Calculated properties

Compound & Symmetry & Functional & Bulk modulus B [GPa] \\
\hline
monoclinic W₁₅InB₁₆ & C2 & r2SCAN & 338 \\
monoclinic PbP₇ & P2₁/c & r2SCAN & 34 \\
orthorhombic ScFeAl₄ & Pmma & r2SCAN & 98 \\
trigonal TaNbInC & P3̄m1 & r2SCAN & 176 \\
tetragonal SrAu₄Sn₆ & I4̄2m & r2SCAN & 67 \\
Sr4V3O10 & Immm & r²SCAN+U & 158 \\
hexagonal La₃CdAlS₇ & P6₃ & r2SCAN & 58 \\
orthorhombic Ni₅GeP₂ & Immm & r2SCAN & 179 \\
KNbTe2 & R3m & r²SCAN+rVV10 & 50 \\
hexagonal La₆ZnBi₂ & P6̄2m & r²SCAN+rVV10 & 45 \\
rhombohedral ordered AlTe₀.₅Se₀.₂₅S₀.₂₅ & R3m & HSE06+D3(BJ) & 35 \\
tetragonal ordered Cd₀.₅Zn₀.₅S & I4̄2d & r²SCAN+rVV10 & 72 \\